crystal & space group & theory & density-of-states mass of the electrons [mₑ] & density-of-states mass of the holes [mₑ] \\
\hline
TiO2 & Pbcn & r²SCAN, at 300 K & 2.24 & 3.88 \\